* B2 FeCo (Pm-3m): r²SCAN tensile strain at the peak stress 20 %, ideal tensile strength along a cube axis 21.81 GPa
* V6FeNi (Pm-3): r²SCAN tensile strain at the peak stress 20 %, ideal tensile strength along a cube axis 27.9 GPa